Formula	Space group	Functional	Result
MgPd5Ag4	P4/mmm	r²SCAN	number of 4d electrons per palladium atom in filled states 9.6; occupied Pd 4d band centre relative to E<sub>F</sub> -2.11 eV; number of 4d electrons per silver atom in filled states 9.8; occupied Ag 4d band centre relative to E<sub>F</sub> -4.10 eV
Sc2PdPtGa4	Amm2	r²SCAN	number of 3d electrons per scandium atom in filled states 1.8; occupied Sc 3d band centre relative to E<sub>F</sub> -2.04 eV; number of 4d electrons per palladium atom in filled states 9.2; occupied Pd 4d band centre relative to E<sub>F</sub> -3.80 eV; number of 5d electrons per platinum atom in filled states 8.9; occupied Pt 5d band centre relative to E<sub>F</sub> -3.94 eV